Simulation summary

According to r2SCAN, Ir2ZrScCa (space group I-4m2, no. 119) has an average Bader volume per Ca atom of 14.7 Å³, an average Bader volume per Sc atom of 11.4 Å³, an average Bader volume per Zr atom of 16.2 Å³ and an average Bader volume per Ir atom of 33.8 Å³.

At the r2SCAN+rVV10 level, the 121Sb Mössbauer effect in Sm2K3SbTe6 (space group C2/m, no. 12) shows a Sb Mössbauer isomer shift with respect to InSb of -7.13 mm/s, a Sb Mössbauer quadrupole coupling constant e²qQ of 1.43 mm/s, an EFG V_zz (Sb) of -3.26 ×10²¹ V/m² and an EFG asymmetry parameter η at the Sb site of 0.01.

According to r2SCAN with HSE06 band edges, interstitial H in AgPS (space group Pnma) has a (+/-) CTL above the VBM of 0.57 eV and a (+/-) CTL below the CBM of 0.32 eV.

At the r2SCAN level, GaNiFe2N (space group P4/mmm, no. 123) shows a magnetization M of 0.00 μB per atom.

According to MS2, tin incorporated on the germanium sublattice (Sn_Ge) in scheelite ZrGeO4 (substituted fraction x = 1/4) (remark: doubtful: it includes the strain energy of another functional's geometry) has an energy of substitution of 0.16 eV.

According to r2SCAN+rVV10, Zr0.37La0.36Hf0.27O1.82 glass (remark: a learned potential made the glass) has a minimum thermal conductivity at 300 K (Cahill-Pohl model) of 0.87 W/m·K, a κ_min (Cahill-Pohl, high-T limit) of 0.97 W/m·K, a longitudinal sound speed c_L of 5.07 km/s and a transverse speed of sound of 2.50 km/s.

According to r2SCAN+U, delafossite CrCuO2 has an electron effective mass in the ab plane of 1.0 m₀ and an electron effective mass m_e* along the c direction of 0.93 m₀.

According to PBEsol+DMFT, the (010) surface of FeBi2HfO6 (space group P21/c) (6.0 Å film) has a largest long-lived d-shell local moment in the paramagnetic state of 4.728 μB and a largest instantaneous d-shell moment m_inst of 4.755 μB.